First-principles data

According to r2SCAN, Ca₂PPd₂Pt₆ (space group Amm2) has an average interband contribution to Im(ε) in the 800–2500 nm range of 44.
At the r2SCAN level, CuNiPdTi (space group I-4m2) shows an average interband contribution to Im(ε) in the 800–2500 nm range of 22.
At the r2SCAN level, Al₂PaRe (space group P2₁/m) shows an average interband contribution to Im(ε) in the 800–2500 nm range of 37.
At the r2SCAN level, AlCaIr (space group Pbcm) shows an average interband contribution to Im(ε) in the 800–2500 nm range of 27.
According to r2SCAN, AlAu₄Ge₃La₂ (space group P-4m2) has an average interband contribution to Im(ε) in the 800–2500 nm range of 27.
According to r2SCAN, AuPdPt₂ (space group R-3m) has an average interband contribution to Im(ε) in the 800–2500 nm range of 50.
At the r2SCAN level, LaTcRhSi2 (space group I-4m2) shows an average interband contribution to Im(ε) in the 800–2500 nm range of 22.
At the r2SCAN level, CaCuSn₂ (space group Cmcm) shows an average interband contribution to Im(ε) in the 800–2500 nm range of 32.